Computed values

1. RbNa2NbO4 (I-42m, No. 121): r²SCAN for the defects, against the other code's G0W0 band edges n-type pinning energy below the G0W0 conduction band minimum 0.28 eV